DFT results

At the TM level, tetragonal CdTiGa2 intermetallic in P4/mmm shows a conventional cell volume (Z = 1) of 65.49 Å³. According to PBEsol, cubic SrLaCuGa intermetallic in F-43m has a volume of the unit cell (Z = 4) of 405.5 Å³. At the r2SCAN level, rhombohedral CaZnSnN2 (calcium zinc tin nitride) in R3m shows a unit cell volume (hexagonal axes) of 225.2 Å³ and a number of formula units Z of 3. According to r2SCAN, trigonal Cd2HgTe3 (cadmium mercury telluride) in P3m1 has a volume of the unit cell of 212.4 Å³ and a number of formula units Z of 1. According to r2SCAN, tetragonal Sr5Au2O8 (strontium gold oxide) in I4/mmm has a volume of the conventional unit cell (Z = 2) of 451.2 Å³ and a volume per atom of 15.04 Å³. According to MACE-MPA-0 (machine-learned potential), monoclinic CoPtTi2Si4 (cobalt platinum titanium silicide) in Pm (remark: doubtful: it relaxed to a cell whose proportions differ from the given one's by over 8%) has a volume of the conventional unit cell (Z = 1) of 115.4 Å³. At the r²SCAN+rVV10 level, rhombohedral ScCr3S6 (scandium chromium sulfide) in R-3 shows a unit cell volume (hexagonal axes, 30 atoms) of 542.1 Å³. According to r2SCAN, orthorhombic K2ThTi2O7 (potassium thorium titanium oxide) in Cmc2_1 has a unit-cell volume (48 atoms) of 648.5 Å³. At the rVV10 level, hexagonal MgGeO2 in P6_3mc shows a unit cell volume (Z = 2) of 113.5 Å³ and a volume per atom of 14.18 Å³. According to SevenNet-0 (machine-learned potential), CsCl-type GdAg has a unit cell volume of 49.95 Å³ and a number of atoms in the cell of 2. At the r2SCAN level, cubic YNi4Pd intermetallic in F-43m shows a unit cell volume (24 atoms) of 325.7 Å³. At the PET-OMat-S (machine-learned potential) level, monoclinic Pt3Pd5Ge4Si4 in Pm shows a cell volume of 255.6 Å³, a number of atoms in the cell of 16 and a volume per atom of 15.97 Å³. According to HSE06, orthorhombic TlNbWO6 (thallium niobium tungsten oxide) in Ima2 has a cell volume V of 567.7 Å³ and a number of formula units Z of 4. According to PBEsol, triclinic Ti3GeN4O2 in P1 has a unit cell volume of 159.1 Å³ and a number of atoms in the cell of 10. At the r2SCAN level, cubic Zn4B6O13 in I-43m shows a unit cell volume (Z = 2) of 416.3 Å³. According to r²SCAN+rVV10, rocksalt TlI has a unit-cell volume (Z = 4) of 338.0 Å³. According to PBEsol+D3, rhombohedral Mg3HgS3Te in R3m has a unit cell volume (hexagonal axes) of 605.2 Å³ and a number of atoms in the cell of 24. According to r2SCAN, tetragonal InCeOSe2 in P4/nmm has a cell volume (Z = 2) of 220.0 Å³. According to r2SCAN, orthorhombic NaK2I2Br in Immm has a volume of the conventional unit cell of 463.1 Å³ and a number of formula units Z of 2. According to r²SCAN+rVV10, hexagonal BaHSCl in P6_3mc has a cell volume V of 197.5 Å³ and a number of formula units Z of 2. According to PET-OMat-S (machine-learned potential), monoclinic Hf2TiN3 (hafnium titanium nitride) in C2/m has a unit cell volume (12 atoms) of 133.0 Å³. At the r²SCAN+U+rVV10 level, triclinic Ni3Mo4O15 (nickel molybdenum oxide) in P-1 shows a unit cell volume of 514.8 Å³, a number of atoms in the cell of 44 and a volume per atom of 11.70 Å³. At the r²SCAN+rVV10 level, orthorhombic Th2NaSe4S2 in Immm shows a volume of the conventional unit cell (Z = 2) of 462.1 Å³ and a volume per atom of 25.67 Å³. According to r2SCAN, monoclinic PtIn intermetallic in C2/m has a unit cell volume (Z = 10) of 377.2 Å³. At the rev-vdW-DF2 level, KCuSe2 in Pnma shows a unit-cell volume of 379.4 Å³ and a number of atoms in the cell of 16. At the PET-OMat-S (machine-learned potential) level, NaGeN in P63mc shows a unit cell volume of 88.22 Å³ and a number of formula units Z of 2. According to LDA+U, YNi2Si2 in I4/mmm has a conventional cell volume (10 atoms) of 142.3 Å³. According to r2SCAN, trigonal CsPaF6 (cesium protactinium fluoride) in P-31c has a unit cell volume (16 atoms) of 393.9 Å³ and a volume per atom of 24.62 Å³. According to LDA, cubic HfScAuGa intermetallic in F-43m has a cell volume V (Z = 4) of 290.0 Å³ and a volume per atom of 18.13 Å³. According to r2SCAN, tetragonal LiCuO (lithium copper oxide) in I4/mmm has a unit cell volume of 269.5 Å³ and a number of formula units Z of 8. At the r²SCAN+rVV10 level, tetragonal AgSrTeF in P4/nmm shows a unit cell volume of 178.6 Å³ and a number of atoms in the cell of 8. According to LDA, 3R-Lu2CCl2 has a volume of the unit cell (hexagonal axes, 15 atoms) of 285.4 Å³.